Simulation summary

r2SCAN + spin-orbit coupling predicts that Cu2HgSnTe3Se in Cm (remark: The undoped crystal's own electrons and holes change the coefficient by 10 μV/K or more up to 10²⁰ per cm³ at 300 K, up to 10²⁰ at 600 K and up to 10²⁰ at 900 K, and the second set's often at heavier doping and lower temperature too. Those values, of which some even have their sign reversed, hang on the overlap, and on giving electrons and holes the same relaxation time. r2SCAN can close a real gap. HSE06 gives these bands a gap of 0.15 eV) has a undoped Seebeck coefficient (300 K) of 7 μV/K, a undoped Seebeck coefficient (600 K) of -9 μV/K and a undoped Seebeck coefficient (900 K) of -20 μV/K.
r2SCAN + spin-orbit coupling gives Ca2In2S5 in P-3m1 (remark: The undoped crystal's own electrons and holes change the coefficient by 10 μV/K or more up to 10¹⁸ per cm³ at 900 K, and the second set's often at heavier doping and lower temperature too. Those values hang on the gap, and on giving electrons and holes the same relaxation time. r2SCAN usually makes a gap too narrow. HSE06 gives these bands a gap of 1.64 eV) a undoped Seebeck coefficient (600 K) of -670 μV/K and a undoped Seebeck coefficient (900 K) of -446 μV/K.
r2SCAN + spin-orbit coupling gives HgAsP in R3m, No. 160 (remark: The undoped crystal's own electrons and holes change the coefficient by 10 μV/K or more up to 10¹⁸ per cm³ at 600 K and up to 10¹⁹ at 900 K, and the second set's often at heavier doping and lower temperature too. Those values, of which some even have their sign reversed, hang on the gap, and on giving electrons and holes the same relaxation time. r2SCAN usually makes a gap too narrow. HSE06 gives these bands a gap of 0.70 eV) a undoped Seebeck coefficient (a, 300 K) of -958 μV/K, a undoped Seebeck coefficient (a, 600 K) of -557 μV/K, a undoped Seebeck coefficient (a, 900 K) of -423 μV/K, a undoped Seebeck coefficient (c, 300 K) of 511 μV/K, a undoped Seebeck coefficient (c, 600 K) of 274 μV/K and a undoped Seebeck coefficient (c, 900 K) of 198 μV/K.
r2SCAN + spin-orbit coupling gives BiS2 in C2/m (remark: The undoped crystal's own electrons and holes change the coefficient by 10 μV/K or more up to 10¹⁸ per cm³ at 900 K, and the second set's often at heavier doping and lower temperature too. Those values hang on the gap, and on giving electrons and holes the same relaxation time. r2SCAN usually makes a gap too narrow. HSE06 gives these bands a gap of 1.47 eV) a undoped Seebeck coefficient (best conducting, 600 K) of -346 μV/K, a undoped Seebeck coefficient (best conducting, 900 K) of -246 μV/K, a undoped Seebeck coefficient (second, 600 K) of -154 μV/K, a undoped Seebeck coefficient (second, 900 K) of -16 μV/K, a undoped Seebeck coefficient (third, 600 K) of -500 μV/K and a undoped Seebeck coefficient (third, 900 K) of -363 μV/K.
r2SCAN + spin-orbit coupling predicts that CaSn2O3 in Pnma, No. 62 has a undoped Seebeck coefficient (a, 900 K) of -827 μV/K, a undoped Seebeck coefficient (b, 900 K) of 208 μV/K and a undoped Seebeck coefficient (c, 900 K) of -599 μV/K.
r2SCAN + spin-orbit coupling gives hexagonal tungsten carbide (remark: The undoped crystal's own electrons and holes change the coefficient by 10 μV/K or more up to 10²¹ per cm³ at 300 K, up to 10²¹ at 600 K and up to 10²¹ at 900 K, and the second set's often at heavier doping and lower temperature too. Those values hang on the overlap, and on giving electrons and holes the same relaxation time. r2SCAN can close a real gap. HSE06 gives these bands no gap) a undoped Seebeck coefficient (a, 300 K) of 15 μV/K, a undoped Seebeck coefficient (a, 600 K) of 27 μV/K, a undoped Seebeck coefficient (a, 900 K) of 35 μV/K, a undoped Seebeck coefficient (c, 300 K) of 7 μV/K, a undoped Seebeck coefficient (c, 600 K) of 13 μV/K and a undoped Seebeck coefficient (c, 900 K) of 19 μV/K.
r2SCAN + spin-orbit coupling gives Zr2RuPtSb2 in I-42d, No. 122 (remark: The undoped crystal's own electrons and holes change the coefficient by 10 μV/K or more up to 10¹⁸ per cm³ at 900 K, and the second set's often at heavier doping and lower temperature too. Those values hang on the gap, and on giving electrons and holes the same relaxation time. HSE06 gives these bands a gap of 1.59 eV) a undoped Seebeck coefficient (a, 900 K) of 67 μV/K, a undoped Seebeck coefficient (c, 600 K) of 388 μV/K and a undoped Seebeck coefficient (c, 900 K) of 231 μV/K.
r2SCAN + spin-orbit coupling predicts that K2PdC2 in P-3m1 has a undoped Seebeck coefficient (900 K) of -201 μV/K.
r2SCAN + spin-orbit coupling predicts that InSnTe in R-3m, No. 166 (remark: The undoped crystal's own electrons and holes change the coefficient by 10 μV/K or more up to 10¹⁸ per cm³ at 300 K, up to 10¹⁹ at 600 K and up to 10¹⁹ at 900 K, and the second set's often at heavier doping and lower temperature too. Those values, of which some even have their sign reversed, hang on the gap, and on giving electrons and holes the same relaxation time. r2SCAN usually makes a gap too narrow. HSE06 gives these bands a gap of 0.20 eV) has a undoped Seebeck coefficient (a, 300 K) of -62 μV/K, a undoped Seebeck coefficient (a, 600 K) of -39 μV/K, a undoped Seebeck coefficient (a, 900 K) of -68 μV/K, a undoped Seebeck coefficient (c, 300 K) of -36 μV/K, a undoped Seebeck coefficient (c, 600 K) of -55 μV/K and a undoped Seebeck coefficient (c, 900 K) of -76 μV/K.
r2SCAN + spin-orbit coupling predicts that Ba5As2O2 in Ima2 has a undoped Seebeck coefficient (a, 900 K) of -470 μV/K, a undoped Seebeck coefficient (b, 900 K) of -563 μV/K and a undoped Seebeck coefficient (c, 900 K) of -445 μV/K.
HSE06 + spin-orbit coupling gives SrRh2Ga2 in Fddd, No. 70 a undoped Seebeck coefficient (300 K) of -89 μV/K, a undoped Seebeck coefficient (600 K) of -71 μV/K and a undoped Seebeck coefficient (900 K) of -47 μV/K.
r2SCAN + spin-orbit coupling predicts that RbAgF3 in I4/mcm, No. 140 (remark: The undoped crystal's own electrons and holes change the coefficient by 10 μV/K or more up to 10²¹ per cm³ at 300 K, up to 10²¹ at 600 K and up to 10²¹ at 900 K, and the second set's often at heavier doping and lower temperature too. Those values, of which some even have their sign reversed, hang on the overlap, and on giving electrons and holes the same relaxation time. r2SCAN can close a real gap. HSE06 gives these bands no gap) has a undoped Seebeck coefficient (300 K) of -9 μV/K, a undoped Seebeck coefficient (600 K) of -8 μV/K and a undoped Seebeck coefficient (900 K) of -2 μV/K.
HSE06 + spin-orbit coupling gives HgCd2S3 in Cmc21, No. 36 a undoped Seebeck coefficient (a, 900 K) of -645 μV/K, a undoped Seebeck coefficient (b, 900 K) of -641 μV/K and a undoped Seebeck coefficient (c, 900 K) of -681 μV/K.
HSE06 + spin-orbit coupling gives Na5GaGe2 in P21/m, No. 11 a undoped Seebeck coefficient (third, 300 K) of -433 μV/K, a undoped Seebeck coefficient (third, 600 K) of -200 μV/K and a undoped Seebeck coefficient (third, 900 K) of -136 μV/K.